Computed values

Calculations on PbUCl6 (P-31c) with r2SCAN+U yield a formation energy relative to the convex hull of 21 meV atom⁻¹ and a mass per unit volume of 4.32 g cm⁻³.
Calculations on monoclinic sodium thallium silver iodide NaTl2AgI4 (P2/m, #10) with r2SCAN+rVV10 yield a formation energy relative to the convex hull of 44 meV atom⁻¹, a cohesive energy per atom of 2.62 eV per atom, a mass per unit volume of 6.13 g cm⁻³ and a ΔH_f (incl. SOC) of -0.718 eV per atom.